Simulation summary

Au3Hf(0 1 0) surface (Pmmn, orthorhombic), top layer half a layer of Au, then HfAu by r2SCAN -> tensile surface stress averaged over directions 0.8 N/m
Cu3AsSe2S2 (C2), (101) surface, ending in Cu3AsSe2S2 over Cu3AsSe2S2 by r2SCAN -> tensile surface stress averaged over directions 0.5 N/m
FeS2O8(1 1 -2) surface (C2/m, monoclinic), top layer O, then O (out of SO), S (out of SO), O, O, O, O (out of SO), Fe, S (out of SO) and O by r²SCAN+rVV10 -> tensile surface stress averaged over directions 0.2 N/m
BaN2 (C2/c), (10-1) surface, ending in BaN2 over BaN2 by r2SCAN -> tensile surface stress averaged over directions 0.8 N/m
GaCuZr(10-12) surface (P63/mmc, hexagonal), top layer CuGa, then 2 Zr by r2SCAN -> tensile surface stress averaged over directions 1.3 N/m
Cu3Sr2(1 1 0) surface (Cmcm, orthorhombic), top layer Sr, then Sr and Cu by r2SCAN -> tensile surface stress averaged over directions 0.7 N/m
C11b PdZr2(0 0 1) surface, top layer half a layer of Pd, then Zr by r2SCAN -> tensile surface stress averaged over directions 1.0 N/m
PtDyP(0001) surface (P-6m2, hexagonal), top layer half a layer of Dy, then PtP by r2SCAN -> tensile surface stress averaged over directions -0.7 N/m
Sc2MnRh5B2 (P4/mbm), (110) surface, ending in half a plane of Mn over ScRh2 by r2SCAN -> tensile surface stress averaged over directions 2.2 N/m
Ag2La(0 0 1) surface (Imma, orthorhombic), top layer 2 Ag, then La by r2SCAN -> tensile surface stress averaged over directions 0.7 N/m
Pt2Co(0 0 1) surface (I4/mmm, tetragonal), top layer Pt, then Co by r2SCAN -> tensile surface stress averaged over directions 2.1 N/m
TiAl3-type InPd3(1 0 1) surface (I4/mmm, tetragonal), top layer half a layer of Pd, then Pd and In by r2SCAN -> tensile surface stress averaged over directions 1.2 N/m
antiperovskite AlLa3N(1 1 0) surface, top layer half a layer of La, then LaAlN by r²SCAN+rVV10 -> tensile surface stress averaged over directions 1.2 N/m
Al5Ru6W(0 2 1) surface (Cmmm, orthorhombic), top layer half a layer of Al, then Ru, Al, Ru, Al, Ru and W by r2SCAN -> tensile surface stress averaged over directions 2.6 N/m
Rb2GeS3 (C2/m), (20-1) surface, ending in Rb over S by r²SCAN+rVV10 -> tensile surface stress averaged over directions 0.3 N/m
Ga2Mo2C(10-10) surface (P63/mmc, hexagonal), top layer Ga (out of MoGa), then Mo (out of MoGa) and C by r2SCAN -> tensile surface stress averaged over directions 1.3 N/m
Sc6PTe3Se2 (C2/m), (131) surface, ending in Sc over Sc4PTe3Se2 by r2SCAN -> tensile surface stress averaged over directions 1.8 N/m
PrMnSi (P4/nmm), (001) surface, ending in Pr over Si by r2SCAN -> tensile surface stress averaged over directions 1.7 N/m
RuAg2O2F4(2 0 -1) surface (C2/m, monoclinic), top layer 2 F, then Ag by r²SCAN+rVV10 -> tensile surface stress averaged over directions -0.3 N/m
molybdenum mononitride (MoN) (Pm-3m, cubic), (1 1 1) face, top layer half a layer of N, then Mo by r2SCAN -> tensile surface stress averaged over directions -2.8 N/m
SrCaSe2 (R-3m), (21-34) surface, ending in SrCaSe2 over SrCaSe2 by r²SCAN+rVV10 -> tensile surface stress averaged over directions 0.5 N/m
Pd2SrSi2(1 0 1) surface (I4/mmm, tetragonal), top layer half a layer of Sr, then Pd by r2SCAN -> tensile surface stress averaged over directions 1.2 N/m
rock-salt stannous selenide(1 1 1) surface, top layer half a layer of Sn, then Se by r²SCAN+rVV10 -> tensile surface stress averaged over directions 0.3 N/m
MgHg3Se4 (P-43m), (100) surface, ending in half a plane of Hg over 2 Se by r²SCAN+rVV10 -> tensile surface stress averaged over directions 0.2 N/m
Fe4Tm3Ge4(1 0 1) surface (Immm, orthorhombic), top layer half a layer of Tm, then Tm and Ge by r2SCAN -> tensile surface stress averaged over directions 1.6 N/m
Pt3Nb2(0 1 1) surface (Immm, orthorhombic), top layer half a layer of Pt, then Pt and Nb by r2SCAN -> tensile surface stress averaged over directions 2.9 N/m
cubic perovskite barium bismuth oxide(2 1 0) surface, top layer half a layer of BiO2, then BaO by r2SCAN -> tensile surface stress averaged over directions 0.8 N/m
Pd5S2(1 1 0) surface (C2/c, monoclinic), top layer S, then Pd by r2SCAN -> tensile surface stress averaged over directions 1.8 N/m
AgGeNbO5(1 1 0) surface (C2/c, monoclinic), top layer O, then AgGeO by r2SCAN -> tensile surface stress averaged over directions -1.1 N/m
AgYTeS(10-14) surface (R-3m, rhombohedral), top layer S, then Ag by r²SCAN+rVV10 -> tensile surface stress averaged over directions 1.3 N/m
In3S4 (Fd-3m), (111) surface, ending in half a plane of In over In and 3 S by r2SCAN -> tensile surface stress averaged over directions 1.4 N/m
Ga2Au2AgCa(0001) surface (P-3m1, trigonal), top layer half a layer of Ag, then AuGa by r2SCAN -> tensile surface stress averaged over directions 0.3 N/m